Computed values

compound; symmetry; system; functional; result
Ir2Zn2B; Cmcm; (021) surface, ending in Zn over Zn and Zn and, on the other side, ending in Zn over Zn and IrZn; r2SCAN; "mean surface energy 1.64 J/m²; mean tensile surface stress averaged over directions 2.3 N/m"
ScCuAu; I4mm; (001) face, outermost layer Sc, subsurface Au and, on the other side, outermost layer Cu, subsurface Au; r2SCAN; "mean surface energy 1.77 J/m²; mean tensile surface stress averaged over directions 0.5 N/m"
BaIr2GaP; I4mm; (103) surface, ending in Ir over P and, on the other side, ending in Ir over Ga; r2SCAN; "mean surface energy 1.14 J/m²; mean tensile surface stress averaged over directions -0.4 N/m"
β-LaSc3(BO3)4; -; (10-11) face, outermost layer O, subsurface O and Sc and, on the other side, outermost layer O, subsurface O and B; r2SCAN; "mean surface energy 0.91 J/m²; filled surface states above valence top 0.58 eV; mean tensile surface stress averaged over directions 1.3 N/m"
CaLaCuAl7; P4mm; (100) face, outermost layer CaAl4, subsurface LaCuAl3 and, on the other side, outermost layer LaCuAl3, subsurface CaAl4; r2SCAN; "mean surface energy 1.08 J/m²; mean tensile surface stress averaged over directions 1.6 N/m"
Sr4MgFe3O12; Im-3m; (211) face, outermost layer O (out of 4 O), subsurface a half layer of Sr2Fe2, O, a half layer of O and Sr2MgFeO2 and, on the other side, outermost layer a half layer of O, subsurface a half layer of Sr2Fe2, O, 3 O (out of 4 O) and Sr2MgFeO2; r2SCAN; "mean surface energy 1.28 J/m²; mean tensile surface stress averaged over directions 0.4 N/m"
SrZn2AlGe; Imm2; (001) face, outermost layer a half layer of Sr, subsurface Ge and, on the other side, outermost layer a half layer of Sr, subsurface Zn; r2SCAN; "mean surface energy 1.18 J/m²; mean tensile surface stress averaged over directions 1.0 N/m"
δ-HfN; -; (111) face, outermost layer N, subsurface Hf and, on the other side, outermost layer Hf, subsurface N; r2SCAN; "mean surface energy 2.61 J/m²; mean tensile surface stress averaged over directions -2.1 N/m"